Simulation summary

1. InTi2N in P63/mmc: DFT (PBEsol) volume of the conventional unit cell 112.0 Å³, number of formula units Z 2
2. SnS2 in Fd-3m: r2SCANh cell volume V (48 atoms) 1129 Å³
3. BeCo3Si4 in R-3m: DFT (PBEsol) unit cell volume (hexagonal axes, Z = 6) 550.6 Å³
4. MgNa2Cl4 in Cmmm: DFT (PBEsol) unit cell volume 336.9 Å³, number of atoms in the cell 14, volume per atom 24.06 Å³